We ran PET-OMat-S (machine-learned potential) on tetragonal GaLa₂NiSb₄ [P4̄m2, tetragonal] and found that its unit cell volume is 203.7 Å³, its number of formula units Z is 1 and its volume per atom is 25.46 Å³.